Calculated properties

When Bi2O2Te (space group I4/mmm) (face: (0 0 1)) is calculated with r²SCAN+rVV10, with faces that a learned potential relaxed and DFT didn't, the nanoparticle formation energy ΔE_f at a size of 5 nm, using slab models relaxed only with a machine-learned interatomic potential is -0.928 eV/atom.

When a Sr3Ti2O7(001) [I4/mmm]/ZnS(100) [F-43m] stack is calculated with r²SCAN+rVV10, the ideal work of separation is 1.13 J/m2, the shortest nearest-neighbour distance across the interface is 1.93 Å and the interface dipole is -2.78 eV.

We ran DFT-HSE06 on a neutral vacant Cu site (site 2 of 2) in monoclinic YbCuAl2 (space group No. 12) (36-atom cell, from the pure elements) (remark: doubtful: it includes the strain energy of another functional's geometry) and found that its formation energy is 0.91 eV.

We ran SCAN0 on cubic lithium rubidium sulfate (space group No. 216) and found that its calculated energy band gap is 7.78 eV.

We ran r²SCAN+U on monoclinic Na4FePtO6 (space group No. 5) and found that its magnitude of m_s(Fe) with SOC is 3.94 μB, its magnitude of m_s(Pt) with SOC is 0.22 μB and its spin contribution to the total magnetic moment with SOC is 4.19 μB per formula unit.

We ran r²SCAN with HSE06 band edges on In at the Cd position in tetragonal copper cadmium germanium selenide (in the growth that favours it most) and found that its defect formation energy ΔH_D,q (q = +1, E_F = E_V) is -0.18 eV and its defect formation energy ΔH_D,q (q = 0, E_F = E_V) is 0.66 eV.

When monoclinic AgSn2Br5 (space group No. 15) is calculated with DFT-r2SCAN, the lowest ω_opt(Γ) (< 0 if imaginary) is 12.04 cm^-1, the average ε_∞ is 5.124 and the mean long-wavelength refractive index is 2.264.

When orthorhombic PbInBr2Cl (space group No. 63) is calculated with r²SCAN+rVV10, the main component V_zz of the EFG tensor at Br is -11.3 ×10²¹ V/m², the η_Q(Br) is 0.13, the unsigned quadrupole coupling constant (QCC) of Br is 84.0 MHz, the frequency of the uppermost Br NQR line is 42.1 MHz, the main component V_zz of the EFG tensor at Cl is 4.44 ×10²¹ V/m² and the η_Q(Cl) is 0.62.

We ran r²SCAN+rVV10 on the Pt(001)/TiO2(101) (rutile type) interface (remark: this method failed a lab check: a work of adhesion's change between two substrates) and found that its ideal work of separation is 1.42 J/m2, its interfacial work of adhesion (bounded above by 2γ of the metal) is 1.42 J/m2 and its equilibrium contact angle is 116 degrees.

When tetragonal MnFe5Ni2 (space group No. 123) is calculated with PET-OMat-S (machine-learned potential), the atomic volume is 11.4 Å³ per atom.

We ran HSE06+BSE on orthorhombic SbNO (space group No. 24) and found that its E_b^exc of the direct-exciton ground state is 0.709 eV and its excitation energy of the lowest-lying bright excitonic state is 2.208 eV.

We ran DFT-r2SCAN on protoenstatite (magnesium metasilicate) and found that its one-dimensional r.m.s. amplitude of vibration of magnesium atoms at 0 K is 0.050 Å, its one-dimensional r.m.s. amplitude of vibration of silicon atoms at 0 K is 0.040 Å and its one-dimensional r.m.s. amplitude of vibration of oxygen atoms at 0 K is 0.055 Å.

We ran r²SCAN+rVV10 and r²SCAN on InAlTe3 (space group Cc) and found that its main Raman peak position is 109 cm^-1, its integrated intensity of the strongest Raman line as a percentage of the total is 36, its absolute Raman efficiency of the dominant peak is 11000 ×10⁻⁹ per cm per sr, its summed Raman efficiency ΣS_i (all peaks) is 30000 ×10⁻⁹ per cm per sr and its orientationally averaged clamped-ion permittivity is 8.24.

When hexagonal CoMoN2 (space group No. 186) is calculated with DFT-r2SCAN, the electronic density of states near the Fermi level (within about 0.2 eV) is 0.283 states/eV per atom, the spin polarization P close to the Fermi level is -47.64 % and the maximum local spin moment is 2.214 μB.

When Zn at the Au position (14-fold site) in rhombohedral Mg4Au3As (space group No. 166) (1 in 12) is calculated with DFT-PBEsol, the electronic density of states near the Fermi level (within about 0.4 eV) is 0.285 states/eV per atom.

We ran DFT-r2SCAN on orthorhombic La2RuP (space group No. 38) and found that its room-temperature resistivity is 124.4 uOhm cm.

We ran DFT-HSE06 on W hopping between interstitial positions in gallium phosphide (q = 0) (remark: If the spin changes on the way, to 2 unpaired electrons, the barrier in r2SCAN in the smaller cell could be as low as 2.00 eV; If the spin changes on the way, to 4 unpaired electrons, the barrier in r2SCAN could be as low as 1.76 eV; If the spin changes on the way, to 4 unpaired electrons, the barrier in HSE06 could be as low as 1.84 eV) and found that its 3D migration barrier is 2.35 eV.

When p-type carriers in orthorhombic aluminum titanate (space group No. 36) is calculated with r²SCAN + SOC, the max. power factor/τ (T = 300 K) is 25 ×10¹⁰ W/(m K² s), the max. power factor/τ (T = 600 K) is 40 ×10¹⁰ W/(m K² s) and the max. power factor/τ (T = 900 K) is 46 ×10¹⁰ W/(m K² s).

We ran TPSS on Ta3WAs4 (space group P-1) (remark: doubtful: it includes the strain energy of another functional's geometry) and found that its ΔH_f is -0.36 eV/atom.

When K2Ru(OH)6 (space group P-1) is calculated with DFT-r2SCAN, the calculated minimum direct band gap is 0.83 eV.

We ran DFT-HSE06 on orthorhombic Al2B3O7(OH) (space group No. 42) and found that its calculated minimum direct band gap is 7.96 eV.

We ran DFT-r2SCAN on tetragonal Ca3AgGa2 (space group No. 123) and found that its plasma energy is 5.56 eV, its Fermi velocity v_F (rms) is 7.95 ×10⁵ m/s, its product of electrical resistivity ρ and carrier mean free path λ is 13.3 ×10⁻¹⁶ Ω m², its ħω_p,min is 4.99 eV, its ħω_p (max) is 5.83 eV and its ρ × λ (best axis) is 11.9 ×10⁻¹⁶ Ω m².

We ran r²SCAN+rVV10 on monoclinic Ca2AgAuBi2 (space group No. 6) and found that its shortest Ca–Au bond length is 2.95 Å, its shortest Au–Bi bond length is 2.96 Å, its shortest Ag–Bi bond length is 2.97 Å and its shortest Ca–Ag bond length is 2.98 Å.

When tetragonal Mn2Fe2Ni2GaAl (space group No. 115) is calculated with DFT-r2SCAN, the elastic stiffness C11 is 291 GPa, the elastic stiffness C12 is 39.9 GPa, the elastic stiffness C13 is 127 GPa, the elastic stiffness C33 is 203 GPa, the elastic stiffness C44 is 126 GPa and the elastic stiffness C66 is 46.0 GPa.

We ran r²SCAN+rVV10 on monoclinic potassium hexaiodorhenate (space group No. 14) and found that its pressure derivative of the band gap is -154 meV/GPa, its calculated V(dE_g/dV) is 2.19 eV, its calculated logarithmic volume derivative of the minimum direct bandgap is 1.58 eV, its normalized volume derivative of the magnetic moment, (V/M)(dM/dV) is 0.14 and its bulk modulus is 14.2 GPa.

When orthorhombic YMg2 (space group No. 63) is calculated with DFT-r2SCAN (remark: the magnetic order is undecided), the net magnetic moment μ is 0.07 μB per atom.

When electrons in the conduction band of cubic magnesium telluride (space group No. 216) is calculated with r²SCAN + SOC, the S (600 K, doping 1e+18 cm⁻³) is -553 μV K⁻¹, the S (600 K, doping 1e+19 cm⁻³) is -358 μV K⁻¹, the S (600 K, doping 1e+20 cm⁻³) is -180 μV K⁻¹ and the S (600 K, doping 1e+21 cm⁻³) is -60 μV K⁻¹.

We ran RPBE on the (111) cubic ZrNi4Zn surface (space group No. 216) (no spin) and found that its surface formation energy is 1.68 J/m2.

When orthorhombic Ba2MgBi2 (space group No. 36) is calculated with r²SCAN+rVV10 and r²SCAN, the α_e is 0.407, the electron-polaron binding energy E_b is 6.4 meV, the conduction-band polaron mass is 0.14 m₀, the Fröhlich coupling constant α for holes is 0.680, the binding energy of the hole polaron is 11 meV and the polaron mass for holes is 0.34 m₀.

We ran DFT-r2SCAN on cubic IrAl2 (space group No. 225) (-1% uniaxial strain along [111]) and found that its electronic density of states near the Fermi level (within about 0.2 eV) is 0.397 states/eV per atom, its Fermi-surface average of v_F is 8.944 10⁵ m/s, its E_strain is 0.744 meV per atom and its uniaxial stress (+ tensile, − compressive) is -1.449 GPa.

When C12H13Br2OP (space group Cc) is calculated with r²SCAN+rVV10, the calculated minimum direct band gap is 3.68 eV.

When Nb3Mn8In (space group Cm) is calculated with DFT-r2SCAN, the elastic stiffness C46 is 1.6 GPa.